- V₂Be₃Si in Cmcm: r²SCAN density 4.28 g/cm^3, formation energy with respect to competing phases -107 meV atom⁻¹, cohesive energy per atom 4.69 eV per atom, density of states at the Fermi level 0.15 per eV per atom
- BaPt₂ in Fd-3m: r²SCAN density 13.74 g/cm^3, formation energy with respect to competing phases -45 meV atom⁻¹, cohesive energy per atom 5.32 eV per atom, density of states at the Fermi level 0.48 per eV per atom
- K₂Se₃ (potassium triselenide) in Cmc2₁: r²SCAN density 3.38 g/cm^3, formation energy with respect to competing phases -30 meV atom⁻¹, cohesive energy per atom 2.81 eV per atom [experiment: density = 3.31 g/cm³ (directly measured, not X-ray density)]
- Hf₄Re₅Be₃ in P6₃/mmc: r²SCAN density 14.67 g/cm^3, cohesive energy per atom 6.54 eV per atom, density of states at the Fermi level 0.55 per eV per atom
- Au₆SeS₃ in Cm: r2SCAN+D4 density 9.78 g/cm^3
- TaNiGe in Pnma: r²SCAN density 12.37 g/cm^3, formation energy with respect to competing phases -85 meV atom⁻¹, cohesive energy per atom 5.95 eV per atom, density of states at the Fermi level 0.45 per eV per atom
- YAlGe in Cmcm: r²SCAN density 5.15 g/cm^3, formation energy with respect to competing phases -27 meV atom⁻¹, cohesive energy per atom 4.59 eV per atom, density of states at the Fermi level 0.26 per eV per atom
- GdRh₆SnB₂ in P4/mmm: r²SCAN density 10.61 g/cm^3, cohesive energy per atom 5.84 eV per atom, density of states at the Fermi level 0.49 per eV per atom